Task: estimate the r²SCAN result for SrAu4Te [F-43m].
Answer: solar absorptance at zero transmittance 49 %, visible light transmission (VLT) through a 10 nm film 19 % and average interband contribution to Im(ε) in the 800–2500 nm range 16

Task: estimate the r²SCAN result for La4Sn2C [I4/mmm].
Answer: solar absorptance at zero transmittance 55 %, visible light transmission (VLT) through a 10 nm film 33 %, spectral width of the indefinite-permittivity range 0.00 eV and average interband contribution to Im(ε) in the 800–2500 nm range 20

Task: estimate the r²SCAN result for Ca2AuZn2As3 [P63/mmc].
Answer: solar absorptance at zero transmittance 64 %, visible light transmission (VLT) through a 10 nm film 36 %, spectral width of the indefinite-permittivity range 0.00 eV and average interband contribution to Im(ε) in the 800–2500 nm range 4.2

Task: estimate the r2SCAN+U result for AlCrO4 [Cmmm].
Answer: solar absorptance at zero transmittance 68 %, visible light transmission (VLT) through a 10 nm film 75 %, spectral width of the indefinite-permittivity range 0.00 eV and average interband contribution to Im(ε) in the 800–2500 nm range 12